First-principles data

[r2SCAN+U] FeV2O4 (Fddd): density = 4.85 g/cm³, energy above competing phases = -38 meV/atom; vs lab value: FeV2O4 (spinel, Fd-3m): density 4.86 g/cm³ (X-ray density)